Calculated properties

Q: What does r2SCAN meta-GGA give for Ba2PtZn3Ge4 [P-4m2]?
A: The plasma frequency is 4.42 eV, the rms Fermi velocity is 7.12 ×10⁵ m/s, the resistivity times mean free path is 19.3 ×10⁻¹⁶ Ω m², the lowest plasma frequency is 2.68 eV, the highest plasma frequency is 5.07 eV and the resistivity times mean free path along best axis is 14.6 ×10⁻¹⁶ Ω m².

Q: What does MACE-MPA-0 (machine-learned potential) give for ScAlPAs [P3m1, No. 156]?
A: The lowest optical phonon at the zone centre (negative if imaginary) is 35.32 cm⁻¹.

Q: What does r2SCAN meta-GGA give for Fe5Be19Al5B [R3m, No. 160]?
A: The density is 3.72 g/cm³, the energy above competing phases is 3 meV/atom, the cohesive energy is 4.18 eV/atom and the states at Fermi level is 0.27 per eV per atom.

Task: estimate the PBEsol+DMFT result for Zr3NbAl2C2 [P-6m2, No. 187].
Answer: largest lasting moment of a d shell in the paramagnet 0.049 μB, largest instantaneous moment of a d shell 1.702 μB and mass enhancement of the quasiparticles 1.021

Task: estimate the r²SCAN+rVV10 result for PdPtSe4 [P2/m, No. 10].
Answer: electrons per atom (filled shells, Pd 4d) 8.8, band centre from the Fermi level (filled shells, Pd 4d) -4.10 eV, electrons per atom (filled shells, Pt 5d) 8.4, band centre from the Fermi level (filled shells, Pt 5d) -4.39 eV, electrons per atom (filled shells, Se 4p) 4.3 and band centre from the Fermi level (filled shells, Se 4p) -3.81 eV

Q: What does r²SCAN+rVV10 give for Ba2Ge2Te5 [Pna21, No. 33]?
A: The electrons per atom (filled shells, Ba 5p) is 6.0, the band centre from the valence band top (filled shells, Ba 5p) is -13.12 eV, the electrons per atom (filled shells, Ge 4s) is 1.4, the band centre from the valence band top (filled shells, Ge 4s) is -9.01 eV, the electrons per atom (filled shells, Ge 4p) is 2.5 and the electrons per atom (filled shells, Te 5s) is 1.8.

Q: What does GGA-PBEsol give for SrZnP [C2/m, No. 12] (remark: doubtful)?
A: The mean electronic relative permittivity is 11.79 and the long-wavelength refractive index (mean over directions) is 3.434.

Q: What does r²SCAN+rVV10 give for TlCaAcCl6 [P-31c, No. 163]?
A: The volume is 33.5 Å³ per atom.